DFT results

Mn2Ni3Au3 in Pmmm, No. 47 by SOGGA11 → formation enthalpy -0.2 eV/atom